First-principles data

Compound  Space group  Theory  Remark  Result
Ba6PtTi5O18  P3m1  r²SCAN  -  S_vib at 50 K 51 J/(mol K); S_vib at 100 K 183 J/(mol K); S_vib at 200 K 447 J/(mol K); S_vib at 298 K 666 J/(mol K); S_vib at 600 K 1128 J/(mol K); S_vib at 1000 K 1497 J/(mol K)
Ti3N4  C2/m  r²SCAN  -  lowest optical phonon frequency at Γ (imaginary shown as negative) 118.0 cm^-1; mean coefficient of linear thermal expansion at T = 300 K 9.749 ppm/K; Grüneisen γ(300 K) 2.365; heat capacity C_p at 300 K 127.05 J/(mol K); standard entropy at 298.15 K 106.82 J/(mol K)
Nb5Si3B  P63/mcm  r²SCAN, quasi-harmonic to first order, at constant pressure, with the electrons' part, if any  -  heat capacity at constant pressure at 300 K (r2SCAN) 195.3 J/(mol K)
Fe2Pd9Ag  P4/mmm  r²SCAN  -  E above hull 18 meV/atom; atomisation energy per atom 4.21 eV/atom; N(E_F) 0.72 per eV per atom; bare electronic specific heat coefficient γ 20.3 mJ/(mol K²); theoretical density 11.05 g/cm3
a-Zn0.59Si0.21W0.2O1.61  -  r²SCAN+rVV10  a learned potential made the glass  lattice vibrational entropy at 300 K 2.53 k_B per atom; zero-point energy (ZPE) 74.3 meV/atom
ordered In0.5Al0.5O  P63/mmc  PET-OMAD-S (machine-learned potential)  -  standard entropy at 298.15 K 37.32 J/(mol K)
Ti2TaSb  P4/mmm  r²SCAN  -  standard entropy at 298.15 K 126.68 J/(mol K)
Ga2BiAs  I-42d  r²SCAN+rVV10  -  E above hull 33 meV/atom; atomisation energy per atom 3.10 eV/atom; N(E_F) 0.001 per eV per atom; bare electronic specific heat coefficient γ 0.012 mJ/(mol K²); theoretical density 6.60 g/cm3; DFT+SOC formation energy -0.170 eV/atom
Na3CePa2Te6  C2/m  r²SCAN+rVV10  -  E above hull 32 meV/atom; atomisation energy per atom 4.25 eV/atom; N(E_F) 0.60 per eV per atom; bare electronic specific heat coefficient γ 17.0 mJ/(mol K²); theoretical density 6.16 g/cm3; DFT+SOC formation energy -1.195 eV/atom
TiTaPd6  P63/mmc  r²SCAN, harmonic  -  ratio of upper to lower edge energy of the lowest-energy phonon gap with the r2SCAN meta-GGA (taken as 1 if gapless) 1; r2SCAN ZPE 27.4 meV/atom; harmonic vibrational entropy at 298 K from r2SCAN 282.4 J/(mol K)
B19 ZrPd  -  r²SCAN  -  E above hull 61 meV/atom; atomisation energy per atom 5.51 eV/atom; N(E_F) 0.90 per eV per atom; bare electronic specific heat coefficient γ 4.24 mJ/(mol K²); theoretical density 8.96 g/cm3
PrEr3S6  P21/m  r²SCAN  -  molar heat capacity at constant volume at 50 K 65 J/(mol K); molar heat capacity at constant volume at 100 K 144 J/(mol K); molar heat capacity at constant volume at 200 K 211 J/(mol K); molar heat capacity at constant volume at 298 K 231 J/(mol K); molar heat capacity at constant volume at 600 K 245 J/(mol K); molar heat capacity at constant volume at 1000 K 248 J/(mol K)